- SrTi2Bi2O [P4/mmm]: r2SCAN E above hull 22 meV per atom, cohesive energy E_c 4.45 eV/atom, density of states at the Fermi energy 0.19 per eV per atom, bare linear specific-heat coefficient γ_b 2.70 mJ/(mol K²), calculated density 7.37 g/cc, ΔE_f with SOC -1.342 eV/atom
- BCaPdRh2 [P4/mmm]: r2SCAN E above hull 98 meV per atom, cohesive energy E_c 5.18 eV/atom, density of states at the Fermi energy 0.67 per eV per atom, bare linear specific-heat coefficient γ_b 7.90 mJ/(mol K²), calculated density 8.14 g/cc
- BiLa4NSb [Cmcm]: r²SCAN+rVV10 E above hull 67 meV per atom, cohesive energy E_c 5.13 eV/atom, density of states at the Fermi energy 0.46 per eV per atom, bare linear specific-heat coefficient γ_b 7.63 mJ/(mol K²), calculated density 7.18 g/cc, ΔE_f with SOC -1.263 eV/atom
- CrGa2MnPd4 [P4/mmm]: r2SCAN E above hull 25 meV per atom, cohesive energy E_c 4.12 eV/atom, density of states at the Fermi energy 0.35 per eV per atom, bare linear specific-heat coefficient γ_b 6.48 mJ/(mol K²), calculated density 9.56 g/cc
- Ca2FeO6Pt [C2/m]: r²SCAN+U E above hull 46 meV per atom, density of states at the Fermi energy 0.53 per eV per atom, bare linear specific-heat coefficient γ_b 12.6 mJ/(mol K²), calculated density 6.18 g/cc, ΔE_f with SOC -2.040 eV/atom
- TiZnSn [Amm2]: r2SCAN E above hull 62 meV per atom, cohesive energy E_c 3.36 eV/atom, density of states at the Fermi energy 0.44 per eV per atom, bare linear specific-heat coefficient γ_b 3.12 mJ/(mol K²), calculated density 7.26 g/cc, ΔE_f with SOC -0.224 eV/atom
- CuGeNb [I4/mmm]: r2SCAN E above hull 14 meV per atom, cohesive energy E_c 5.07 eV/atom, density of states at the Fermi energy 0.23 per eV per atom, bare linear specific-heat coefficient γ_b 1.59 mJ/(mol K²), calculated density 8.60 g/cc
- Ag2LaMg [R-3m]: r2SCAN E above hull 9 meV per atom, cohesive energy E_c 3.11 eV/atom, density of states at the Fermi energy 0.81 per eV per atom, bare linear specific-heat coefficient γ_b 7.64 mJ/(mol K²), calculated density 6.54 g/cc
- Co3Ni2 [R-3m]: r2SCAN E above hull 37 meV per atom, cohesive energy E_c 4.68 eV/atom, density of states at the Fermi energy 0.79 per eV per atom, bare linear specific-heat coefficient γ_b 9.35 mJ/(mol K²), calculated density 9.20 g/cc
- In3Ir2Y3 [P-62m]: r2SCAN E above hull 48 meV per atom, cohesive energy E_c 4.96 eV/atom, density of states at the Fermi energy 0.54 per eV per atom, bare linear specific-heat coefficient γ_b 10.24 mJ/(mol K²), calculated density 9.03 g/cc, ΔE_f with SOC -0.728 eV/atom
- CeCuKTe4 [P4/nmm]: r²SCAN+rVV10 E above hull 0.0 meV per atom, cohesive energy E_c 3.77 eV/atom, density of states at the Fermi energy 0.33 per eV per atom, bare linear specific-heat coefficient γ_b 5.46 mJ/(mol K²), calculated density 6.05 g/cc
- HfPd2Y [R-3m]: r2SCAN E above hull 96 meV per atom, cohesive energy E_c 5.38 eV/atom, density of states at the Fermi energy 0.70 per eV per atom, bare linear specific-heat coefficient γ_b 6.56 mJ/(mol K²), calculated density 9.63 g/cc, ΔE_f with SOC -0.706 eV/atom
- CePaSe4 [P4/mmm]: r²SCAN+rVV10 E above hull 40 meV per atom, cohesive energy E_c 5.44 eV/atom, density of states at the Fermi energy 0.41 per eV per atom, bare linear specific-heat coefficient γ_b 5.76 mJ/(mol K²), calculated density 7.07 g/cc, ΔE_f with SOC -1.778 eV/atom
- La3OP2 [Pnma]: r2SCAN E above hull 53 meV per atom, cohesive energy E_c 5.76 eV/atom, density of states at the Fermi energy 0.76 per eV per atom, bare linear specific-heat coefficient γ_b 10.74 mJ/(mol K²), calculated density 5.48 g/cc
- NaTl3Mn2Cl9 [P-3m1]: r²SCAN+U+rVV10 E above hull 42 meV per atom, density of states at the Fermi energy 0.14 per eV per atom, bare linear specific-heat coefficient γ_b 5.0 mJ/(mol K²), calculated density 4.73 g/cc, ΔE_f with SOC -1.380 eV/atom
- I3Pr3Pt [I4132]: r²SCAN+rVV10 (remark: 4f levels left out) E above hull 0.0 meV per atom, density of states at the Fermi energy 0.56 per eV per atom, bare linear specific-heat coefficient γ_b 9.24 mJ/(mol K²), calculated density 6.79 g/cc, ΔE_f with SOC -1.411 eV/atom
- Hf3Po2 [I4/mmm]: r²SCAN+rVV10 E above hull 0.0 meV per atom, cohesive energy E_c 5.45 eV/atom, density of states at the Fermi energy 0.58 per eV per atom, bare linear specific-heat coefficient γ_b 6.85 mJ/(mol K²), calculated density 12 g/cc, ΔE_f with SOC -0.385 eV/atom
- Ba3Te2 [R-3m]: r²SCAN+rVV10 E above hull 60 meV per atom, cohesive energy E_c 3.97 eV/atom, density of states at the Fermi energy 0.37 per eV per atom, bare linear specific-heat coefficient γ_b 4.30 mJ/(mol K²), calculated density 4.39 g/cc, ΔE_f with SOC -1.627 eV/atom
- O17Pa3Rb4Si4 [C2/m]: r2SCAN E above hull 0.0 meV per atom, cohesive energy E_c 6.35 eV/atom, density of states at the Fermi energy 0.38 per eV per atom, bare linear specific-heat coefficient γ_b 25.2 mJ/(mol K²), calculated density 4.76 g/cc, ΔE_f with SOC -3.181 eV/atom
- La12Co5Ge [Immm]: r2SCAN E above hull 67 meV per atom, cohesive energy E_c 4.26 eV/atom, density of states at the Fermi energy 0.66 per eV per atom, bare linear specific-heat coefficient γ_b 28.1 mJ/(mol K²), calculated density 6.83 g/cc
- BiCu4Mg [F-43m]: r2SCAN E above hull 102 meV per atom, cohesive energy E_c 3.25 eV/atom, density of states at the Fermi energy 0.27 per eV per atom, bare linear specific-heat coefficient γ_b 3.78 mJ/(mol K²), calculated density 8.83 g/cc, ΔE_f with SOC 0.041 eV/atom
- Y4RuSn [C2/c]: r2SCAN E above hull 58 meV per atom, cohesive energy E_c 4.85 eV/atom, density of states at the Fermi energy 0.76 per eV per atom, bare linear specific-heat coefficient γ_b 10.74 mJ/(mol K²), calculated density 5.69 g/cc, ΔE_f with SOC -0.509 eV/atom
- Fe9Rh7 [Pm-3m]: r2SCAN E above hull 0.0 meV per atom, cohesive energy E_c 5.23 eV/atom, density of states at the Fermi energy 0.61 per eV per atom, bare linear specific-heat coefficient γ_b 23.0 mJ/(mol K²), calculated density 9.59 g/cc
- La4ScTe7 [Cm]: r²SCAN+rVV10 E above hull 46 meV per atom, cohesive energy E_c 4.98 eV/atom, density of states at the Fermi energy 0.19 per eV per atom, bare linear specific-heat coefficient γ_b 5.3 mJ/(mol K²), calculated density 6.05 g/cc, ΔE_f with SOC -1.748 eV/atom